Calculated properties

PET-MAD-S 1.6+D3(BJ) (machine-learned potential) predicts that the silver zirconium chloride Ag2ZrCl6 (R-3, #148) has a unit cell volume (hexagonal axes, 27 atoms) of 659.2 Å³. r²SCAN predicts that the indium iridium oxide InIrO4 (Cmmm, #65) has a cell volume V of 142.7 Å³ and a number of formula units Z of 2.